When CsScS2 (space group R-3m) is calculated with r²SCAN+rVV10, the calculated minimum direct energy gap is 2.72 eV.
We ran rev-vdW-DF2 on SbAs3Se6 (space group P21/m) (+0.8% uniaxial strain along [100]) and found that its mean atomic volume is 25.3 Å3/atom.
We ran r²SCAN+rVV10 on amorphous Ge42S35Se23 (remark: a learned potential made the glass) and found that its harmonic c_V at 100 K is 0.250 J/g·K, its harmonic c_V at 150 K is 0.314 J/g·K, its harmonic c_V at 200 K is 0.350 J/g·K, its harmonic c_V at 250 K is 0.371 J/g·K, its harmonic c_V at 300 K is 0.383 J/g·K and its harmonic c_V at 400 K is 0.397 J/g·K.
We ran r²SCAN+rVV10 shifted to the HSE06 gap on Na2La2PaSe6 (space group C2/m) and found that its calculated offset of the absorption onset above the band gap is 0.05 eV, its optical absorption edge at 10 μm⁻¹ (direct transitions only) is 4.20 eV, its direct-transition absorption coefficient α(589 nm) is 0.89 per μm and its ideal PCE at 0.5 μm absorber thickness (direct transitions only) is 15.7 %.
We ran r2SCAN on HfMnAu4 (space group C2/m) (+1.5% shear strain between [010] and [100]) (remark: without LO-TO splitting) and found that its maximum zone-center phonon frequency (no LO-TO splitting) is 185 cm-1.
We ran EAM (force field) on Ta7Pd6 (space group R-3m) and found that its wavenumber of the lowest-lying optical phonon at the Brillouin zone centre (negative if imaginary) is 28.18 cm-1.
We ran r2SCAN on the Al–Si antisite pair in SrAl2Si2 (space group P-3m1) (charge: 0) and found that its defect formation energy E_form of a closely spaced antisite pair is 1.79 eV.
When LaGeF (space group Cmcm) is calculated with r2SCAN, the electronic DOS at the Fermi energy is 0.20 per eV per atom.
We ran r²SCAN with HSE06 band edges on antisite In on the Zn sublattice (In_Zn) in indium gallium zinc oxide (space group R3m) (remark: further charges may be stable) and found that its donor ionization energy (+/0) is 0.03 eV.
When conduction electrons in RhSeF (space group P3m1) is calculated with r²SCAN+SOC (remark: The undoped crystal's own electrons and holes change the coefficient by 10 μV/K or more up to 10¹⁸ per cm³ at 900 K, and the second set's often at heavier doping and lower temperature too. Those values hang on the gap, and on giving electrons and holes the same relaxation time. r2SCAN usually makes a gap too narrow. HSE06 gives these bands a gap of 1.67 eV), the largest ratio of power factor to scattering time at 300 K is 11 ×10¹⁰ W/(m K² s), the largest ratio of power factor to scattering time at 600 K is 44 ×10¹⁰ W/(m K² s) and the largest ratio of power factor to scattering time at 900 K is 80 ×10¹⁰ W/(m K² s).
When BaSrHf2O6 (space group Pmn21) is calculated with r2SCAN, the density is 7.96 g/cm³, the energy above the lowest-energy combination of other phases is 13 meV/atom and the energy of cohesion is 7.00 eV per atom.
When Rb2CuNiO4 (space group Fdd2) is calculated with HSE06, the magnitude of the largest Ni magnetic moment within atomic spheres is 0.84 μB.